Simulation summary

cubic Au1 Sn1 (Pm$\bar{3}$m) by LDA (remark: doubtful: it includes the strain energy of another functional's geometry) => total energy with respect to the P63/mmc structure 176.8 meV atom⁻¹